W2MoS4Te2 (space group Cm) by rev-vdW-DF2 => unit cell volume (18 atoms) 366.8 Å³
Mg6Ir2Au (space group P-3m1) by SCAN => unit cell volume 148.6 Å³, number of atoms in the cell 9
InNiSb2 (space group P-4m2) by SevenNet-l3i5 (machine-learned potential) => unit cell volume (4 atoms) 112.8 Å³, volume per atom 28.21 Å³
LiAlSnSe4 (space group Imma) by DFT (PBEsol) => unit cell volume (28 atoms) 640.1 Å³
BaMnAs2 (space group Cmcm) by DFT (r2SCAN) => unit cell volume (Z = 4) 407.8 Å³, volume per atom 25.49 Å³
AsN3S20Cl4 (space group P1) by DFT (r2SCAN) => unit cell volume (Z = 1) 843.6 Å³
ordered GaP0.5As0.5 (space group F-43m) by GFN1-xTB (tight binding) => unit cell volume 1483 Å³, number of atoms in the cell 64, volume per atom 23.17 Å³
A15 Cr3Si by PET-OMat-S (machine-learned potential) => unit cell volume (8 atoms) 91.96 Å³